First-principles data

compound, space group, method, remark, result
tetragonal Rb₂SnI₂Cl₂, #139, r2SCAN+rVV10, -, volume of the conventional unit cell (Z = 2) 548.2 Å³; volume per atom 39.16 Å³
monoclinic La₄ZnAl, #12, r²SCAN, -, volume of the conventional unit cell 369.8 Å³; number of formula units Z 2
tetragonal HfTaSe, #129, rVV10, -, volume of the conventional unit cell 124.8 Å³; number of atoms in the cell 6
rhombohedral YInSe₃, #161, GGA-PBEsol, -, volume of the conventional unit cell (hexagonal axes) 806.2 Å³; number of atoms in the cell 30
cubic chromium, #229, CHGNet 0.3.0 (machine-learned potential), -, volume of the conventional unit cell (2 atoms) 23.35 Å³
monoclinic LiFeS₂O₈, #12, PET-OMat-S (machine-learned potential), -, volume of the conventional unit cell (24 atoms) 293.3 Å³
orthorhombic Ce₂GaAl₄Si, #38, optB86b-vdW, -, volume of the conventional unit cell 315.7 Å³; number of atoms in the cell 16
Sc3IrC4, C2/m, r²SCAN, -, volume of the conventional unit cell 371.2 Å³; number of formula units Z 4
CuPt-ordered Ga2PAs, R3m, DFT-LDA, -, "volume of the conventional unit cell (hexagonal axes, 12 atoms) 249.4 Å³"
rhombohedral TlCoBr₃, #167, r2SCAN+rVV10, -, volume of the conventional unit cell (hexagonal axes) 795.0 Å³; number of formula units Z 6; volume per atom 26.50 Å³
monoclinic SrLaBr₅, #11, r2SCAN+rVV10, -, volume of the conventional unit cell (14 atoms) 473.3 Å³
orthorhombic hafnium nitride, #71, PET-OMat-S (machine-learned potential), -, volume of the conventional unit cell (4 atoms) 46.60 Å³
monoclinic Sc₄Rh₈Zn₂InGe, #12, PET-OMat-S (machine-learned potential), -, volume of the conventional unit cell 498.2 Å³; number of atoms in the cell 32; volume per atom 15.57 Å³
B1 strontium sulfide, -, PET-MAD-S 1.6+D3(BJ) (machine-learned potential), -, volume of the conventional unit cell 217.7 Å³; number of formula units Z 4; volume per atom 27.22 Å³
cubic InV₄NiSe₈, #216, GGA-PBEsol, -, volume of the conventional unit cell 1103 Å³; number of formula units Z 4
orthorhombic IrCu, #59, GGA-PBEsol, -, volume of the conventional unit cell (Z = 2) 51.97 Å³; volume per atom 12.99 Å³
tetragonal SnSiO₄, #88, GGA-PBEsol, -, volume of the conventional unit cell 234.7 Å³; number of formula units Z 4; volume per atom 9.778 Å³
tetragonal HfTiCu, #123, PET-MAD-S 1.6 (machine-learned potential), -, volume of the conventional unit cell 101.1 Å³; number of atoms in the cell 6
monoclinic BiSb₃Te₆, #8, MACE-MPA-0+D3(BJ) (machine-learned potential), -, volume of the conventional unit cell (20 atoms) 643.7 Å³
monoclinic Y₃GaSe₂, #15, GGA-PBEsol, doubtful: it relaxed to a cell whose proportions differ from the given one's by over 8%, volume of the conventional unit cell (Z = 4) 565.6 Å³
monoclinic lead hafnate, #11, PET-OMat-S (machine-learned potential), -, volume of the conventional unit cell 153.9 Å³; number of formula units Z 2
tetragonal NaLaHf₂O₆, #123, PBE+U, -, volume of the conventional unit cell 138.1 Å³; number of atoms in the cell 10
orthorhombic TiV₅, #65, r²SCAN, -, volume of the conventional unit cell (Z = 2) 166.5 Å³
ilmenite (TiFeO₃), -, MACE-MPA-0 (machine-learned potential), -, volume of the conventional unit cell (hexagonal axes) 331.8 Å³; number of atoms in the cell 30